{"compound": "In3Sb2P", "space_group": "I-4m2", "method": "r²SCAN", "unit cell volume [Å³]": 382.3, "number of atoms in the cell": 12}
{"compound": "LuNaSb2O6", "space_group": "R3", "method": "SevenNet-l3i5 (machine-learned potential)", "cell volume (hexagonal axes, Z = 3) [Å³]": 435.4, "volume per atom [Å³]": 14.51}
{"compound": "PdLaMgSi2", "space_group": "F222", "method": "r²SCAN", "volume of the unit cell [Å³]": 386.8, "number of atoms in the cell": 20}
{"compound": "magnesium iron hydride (Mg2FeH6)", "space_group": "Fm-3m", "method": "HSEsol", "unit cell volume (36 atoms) [Å³]": 250.2}
{"compound": "TaTi2Sc7N10", "space_group": "P-1", "method": "r²SCAN", "unit-cell volume [Å³]": 215.6, "number of atoms in the cell": 20, "volume per atom [Å³]": 10.78}
{"compound": "NaCsGe2F6", "space_group": "Pm", "method": "PBE0-1/3+SOC", "cell volume [Å³]": 244.3, "number of formula units Z": 1}
{"compound": "Bi3Se4", "space_group": "R-3m", "method": "LDA", "volume of the conventional unit cell (hexagonal axes) [Å³]": 578.8, "number of atoms in the cell": 21}
{"compound": "PtRu5", "space_group": "Pmmn", "method": "SevenNet-0 (machine-learned potential)", "cell volume V [Å³]": 171.8, "number of atoms in the cell": 12}
{"compound": "W3N5", "space_group": "Cm", "method": "r²SCAN", "cell volume (96 atoms) [Å³]": 989.8}
{"compound": "RuRh", "space_group": "P-6m2", "method": "LDA+SOC", "volume of the conventional unit cell [Å³]": 26.32, "number of atoms in the cell": 2, "volume per atom [Å³]": 13.16}
{"compound": "CsMnI3", "space_group": "P63/mmc", "method": "PBE", "unit-cell volume [Å³]": 422.7, "number of atoms in the cell": 10, "volume per atom [Å³]": 42.27}
{"compound": "niobium pentoxide (Nb2O5)", "space_group": "Cm", "method": "PBEsol", "cell volume [Å³]": 532.2, "number of atoms in the cell": 42}
{"compound": "LaAgMo2O8", "space_group": "I-4", "method": "HSE06", "unit cell volume [Å³]": 339.9, "number of formula units Z": 2}
{"compound": "CaNi4O8", "space_group": "R-3m", "method": "PBEsol", "volume of the unit cell (hexagonal axes, Z = 3) [Å³]": 456.2}
{"compound": "Ga5AsSb4", "space_group": "R3m", "method": "r2SCAN+SOC", "conventional cell volume (hexagonal axes) [Å³]": 828.9, "number of formula units Z": 3}
{"compound": "V2O5", "space_group": "P4/n", "method": "r2SCAN+U+rVV10", "unit cell volume [Å³]": 168.8, "number of atoms in the cell": 14}
{"compound": "Mg2CaSb2", "space_group": "P-3m1", "method": "RPBE", "conventional cell volume (5 atoms) [Å³]": 150.4}
{"compound": "Co", "space_group": "Fm-3m", "method": "OFR2", "conventional cell volume (4 atoms) [Å³]": 42.04}
{"compound": "VPa2O6", "space_group": "C2/c", "method": "r²SCAN", "volume of the conventional unit cell (Z = 4) [Å³]": 447.1}
{"compound": "Pt9Mn2Sb", "space_group": "P4/mmm", "method": "r²SCAN", "unit cell volume [Å³]": 186.4, "number of formula units Z": 1}
{"compound": "AlGa2InP4", "space_group": "R3m", "method": "GFN1-xTB (tight binding)", "conventional cell volume (hexagonal axes) [Å³]": 550.6, "number of formula units Z": 3}
{"compound": "MoTi5Si2", "space_group": "P-4m2", "method": "PET-MAD-S 1.6 (machine-learned potential)", "unit-cell volume (8 atoms) [Å³]": 120.6, "volume per atom [Å³]": 15.07}
{"compound": "KNaCuP", "space_group": "Pmma", "method": "r2SCANh", "cell volume V [Å³]": 367.4, "number of atoms in the cell": 16}
{"compound": "NaPdF6", "space_group": "R-3", "method": "r²SCAN", "unit-cell volume (hexagonal axes, Z = 3) [Å³]": 326.6}
{"compound": "C10H18MgN12O6", "space_group": "P-1", "method": "r2SCAN+rVV10", "unit cell volume (47 atoms) [Å³]": 417.8}
{"compound": "CaCrO2", "space_group": "P4/mmm", "method": "LDA", "remark": "not the ground state; doubtful", "unit cell volume (Z = 1) [Å³]": 43.56, "volume per atom [Å³]": 10.89}
{"compound": "TiHf2ZrSi4", "space_group": "Pmm2", "method": "PBEsol", "cell volume [Å³]": 132.9, "number of formula units Z": 1}
{"compound": "Ga2InPAs2", "space_group": "I-4m2", "method": "GFN1-xTB (tight binding)", "cell volume V [Å³]": 290.2, "number of formula units Z": 2}
{"compound": "Ga18La12Cs5Ge10", "space_group": "Pmm2", "method": "r2SCAN+rVV10", "cell volume (45 atoms) [Å³]": 1330, "volume per atom [Å³]": 29.55}
{"compound": "Ca2Ag2In", "space_group": "P4/mbm", "method": "r²SCAN", "volume of the conventional unit cell (10 atoms) [Å³]": 250.6}
{"compound": "InScY2N4", "space_group": "Pmmm", "method": "r²SCAN", "unit cell volume [Å³]": 107.7, "number of formula units Z": 1, "volume per atom [Å³]": 13.46}
{"compound": "NdLi5B16O28", "space_group": "P1", "method": "r²SCAN", "unit-cell volume [Å³]": 477.5, "number of atoms in the cell": 50, "volume per atom [Å³]": 9.550}